Computed values

With DFT (r2SCAN), we obtain for Gd₂Si₂O₇ (space group Pnma) a maximum spin moment within an atomic sphere of 6.85 μ_B and an energy difference E_non-AM − E_AM between the most stable non-altermagnetic and altermagnetic orders of -0.2 meV per magnetic atom.
With hybrid DFT (HSE06), we obtain for ZrBaN₂ (space group P4/nmm) a V/N of 18.1 Å³ per atom.